orthorhombic BaUSi2O8 [#63] / DFT-r2SCAN / distance between the nearest silicon and oxygen atoms 1.60 Å / distance between the nearest uranium and oxygen atoms 1.81 Å / distance between the nearest barium and oxygen atoms 2.91 Å
TiPdGe/InP (110) interface / DFT-r2SCAN / interfacial energy γ 0.75 J/m²